We ran DFT-r2SCAN on SrCuScSe3 [Pnma, No. 62] and found that its electron effective mass along [010] is 0.39 m0, its a-axis electron effective mass is 1.2 m0 and its me* along c is 4.3 m0. When CaCd4F10 [I4/mmm] is calculated with DFT-r2SCAN, the electron eff. mass (ab plane) is 0.44 m0 and the me* along c is 0.72 m0. We ran DFT-r2SCAN on hexagonal Gd2O2S [P-3m1] and found that its electron eff. mass (ab plane) is 1.1 m0 and its me* along c is 1.2 m0. We ran r2SCAN+U+rVV10 on KCuMnCl6 [C2, No. 5] and found that its electron effective mass along [010] is 4.0 m0, its me* at 16° from [101] is 6.2 m0 and its me* at 16° from [10−1] is 22 m0. We ran DFT-r2SCAN on Ca2PbNpO6 [R3] and found that its me* along c is 30 m0. We ran r2SCAN+rVV10 on AgInGeTe4 [I-4, No. 82] and found that its electron eff. mass (ab plane) is 0.67 m0 and its me* along c is 0.43 m0. We ran r2SCAN+rVV10 on C16H20Cl2NiO10 [P-1, No. 2] and found that its effective electron mass at 11° to the a* axis is 13 m0 and its effective electron mass along a direction 10° from [010] is 47 m0. When LaUTiO6 [P-31c, No. 163] is calculated with r2SCAN+U, the electron eff. mass (ab plane) is 6.7 m0. When MgZn2TeO6 [C2/c] is calculated with DFT-r2SCAN, the effective electron mass at 10° to the a* axis is 0.32 m0, the electron effective mass along [010] is 0.35 m0 and the effective electron mass at 10° to the c direction is 0.42 m0. We ran r2SCAN+rVV10 on chalcopyrite lithium aluminum telluride and found that its electron eff. mass (ab plane) is 0.36 m0 and its me* along c is 0.49 m0. We ran r2SCAN+rVV10 on Cs4BeSb2 [R-3m, No. 166] and found that its electron eff. mass (ab plane) is 0.43 m0 and its me* along c is 0.31 m0. When Ba5Bi2OSe [P4/mmm] is calculated with r2SCAN+rVV10, the electron eff. mass (ab plane) is 0.21 m0 and the me* along c is 1.0 m0. We ran DFT-r2SCAN on Ba2ZrO4 [Pbam] and found that its me* along c is 0.39 m0, its a-axis electron effective mass is 0.99 m0 and its electron effective mass along [010] is 1.1 m0. We ran r2SCAN+rVV10 on C12H21NO4 [P1] and found that its a-axis electron effective mass is 15 m0. We ran DFT-r2SCAN on HoP5 (holmium pentaphosphide) [P2_1/m, No. 11] and found that its effective electron mass at 14° to the a* axis is 0.34 m0, its effective electron mass at 14° to the c direction is 0.44 m0 and its electron effective mass along [010] is 1.0 m0. We ran r2SCAN+rVV10 on YInI6 [C2] and found that its effective electron mass at 7° to the a* axis is 1.0 m0, its electron effective mass along [010] is 1.7 m0 and its effective electron mass at 7° to the c direction is 2.4 m0.